Crystal, Symmetry, Case, Theory, Remark, Result
HfTiMnPt, P4mm, -, PBEsol, without LO-TO splitting, highest zone-center phonon 314 cm-1
tetragonal LaBi3(100) surface, I4/mmm, 11.8 Å thick film, r²SCAN, -, density of states within about 0.2 eV of the Fermi level 0.520 states/eV per atom